DFT results

Formula	Space group	Case	Functional	Remark	Result
Al5FeNi4	P4/mmm	-	PBEsol+DMFT	-	electronic heat capacity coefficient 12.99 mJ/(mol K²)
Ni2Pd3Pt3	Pmmm	-	r²SCAN	-	energy above the convex hull 53 meV/atom; E_coh 4.87 eV/atom; total DOS at the Fermi energy 1.13 per eV per atom; unenhanced Sommerfeld coefficient γ 21.36 mJ/(mol K²); theoretical density 14.93 g/cm³; heat of formation with spin-orbit effects included -0.039 eV/atom
cubic perovskite BaMoO3	Pm-3m	-1% [001] uniaxial strain	PBEsol+DMFT	-	electronic heat capacity coefficient 8.225 mJ/(mol K²)
Ba2MgAg	Cmcm	-	r²SCAN	-	energy above the convex hull 41 meV/atom; E_coh 2.29 eV/atom; total DOS at the Fermi energy 1.02 per eV per atom; unenhanced Sommerfeld coefficient γ 9.56 mJ/(mol K²); theoretical density 4.59 g/cm³
AlCo7	Fm-3m	+2.25% isotropic strain within the (001) plane	PBEsol+DMFT	-	electronic heat capacity coefficient 73.128 mJ/(mol K²)
PdAg	P-6m2	-	GGA-PBEsol	-	S(298.15 K) 75.42 J/(mol K)
Ni3Rh3Zn	R-3	-	r²SCAN	-	energy above the convex hull 69 meV/atom; E_coh 4.59 eV/atom; total DOS at the Fermi energy 0.87 per eV per atom; unenhanced Sommerfeld coefficient γ 14.35 mJ/(mol K²); theoretical density 10.48 g/cm³
Zr54Ni46 glass	-	-	r²SCAN	a learned potential made the glass	S_vib at T = 300 K 4.37 k_B per atom; phonon zero-point energy 27.7 meV/atom
Au5Zn6Ga	Cmmm	-	r²SCAN	-	energy above the convex hull 63 meV/atom; E_coh 2.55 eV/atom; total DOS at the Fermi energy 0.22 per eV per atom; unenhanced Sommerfeld coefficient γ 6.1 mJ/(mol K²); theoretical density 12.77 g/cm³; heat of formation with spin-orbit effects included -0.162 eV/atom
C3Si2Ti5	R-3m	-	PBEsol+DMFT at 600 K with a fixed double counting	-	magnetic-ion contribution to the states at the poorer edge of the DMFT gap (0 if there is no gap or a wide band sets it) 0.00 %; electronic heat capacity coefficient by DMFT 7 mJ/(mol K²)
SrCaZnP2	Cmc21	-	r²SCAN	-	CV,m at 50 K 33.0 J/(mol K); CV,m at 100 K 75.0 J/(mol K); CV,m at 200 K 107.0 J/(mol K); CV,m at 298 K 116.0 J/(mol K); CV,m at 600 K 122.5 J/(mol K); CV,m at 1000 K 124.0 J/(mol K)
As4Cu2Sr3	C2/m	-	r²SCAN	-	energy above the convex hull 45 meV/atom; E_coh 3.63 eV/atom; total DOS at the Fermi energy 0.04 per eV per atom; unenhanced Sommerfeld coefficient γ 0.81 mJ/(mol K²); theoretical density 5.33 g/cm³
La5RuSe4	I4/m	-	PBEsol+DMFT	-	electronic heat capacity coefficient 23.12 mJ/(mol K²)
LiNbO3-type O3SnZn	R3c	-	r2SCAN, quasi-harmonic to first order, at constant pressure, with the electrons' part, if any	-	CP (r²SCAN, T = 300 K) 98.5 J/(mol K)
Sr8PtN4	R-3m	-	r2SCAN+rVV10	-	energy above the convex hull 19 meV/atom; E_coh 3.87 eV/atom; total DOS at the Fermi energy 0.13 per eV per atom; unenhanced Sommerfeld coefficient γ 4.0 mJ/(mol K²); theoretical density 4.44 g/cm³; heat of formation with spin-orbit effects included -0.715 eV/atom
CaCu9Sr2	R-3m	-	r²SCAN	-	energy above the convex hull 81 meV/atom; E_coh 3.40 eV/atom; total DOS at the Fermi energy 0.46 per eV per atom; unenhanced Sommerfeld coefficient γ 13.0 mJ/(mol K²); theoretical density 6.48 g/cm³